DFT results

compound & space group & case & method & remark & result \\
\hline
PbAl2Br6 & R3, rhombohedral & - & vdW-DF2 & - & minimum optical phonon frequency ω_min at the Γ point (imaginary modes negative) 31.43 cm^-1 \\
Sr3BN3 & P4/mmm & - & r2SCAN & without LO-TO splitting & highest phonon wavenumber at q = 0 (without LO–TO splitting) 1697 cm^-1 \\
Sn2MnCl6 & P4_2/mnm, tetragonal & - & r²SCAN+U+rVV10 & - & manganese 3d occupation number per atom 5.2; centre of gravity of the occupied Mn 3d states with respect to the top of the valence band -3.54 eV; tin 5s occupation number per atom 2.0; centre of gravity of the occupied Sn 5s states with respect to the top of the valence band -4.80 eV; tin 5p occupation number per atom 1.3; chlorine 3p occupation number per atom 5.5 \\
HfBa2O4 & Pbam, orthorhombic & O vacancy diffusion, ion charge: -2, path: the easiest & r²SCAN on a learned potential's paths & - & activation barrier for hopping 0.33 eV \\